Computed values

crystal; symmetry; functional; energy of mixing from CdSnO3 and CdHfO3 in the R3c structure [meV/atom]
rhombohedral Cd₂HfSnO₆; R3; optB88-vdW; -3.790